DFT results

ordered Mo₀.₅W₀.₅SeTe in #156 (2:2 superlattice) was studied in PBE+D3(BJ), where its average volume per atom equals 21.9 Å3/atom.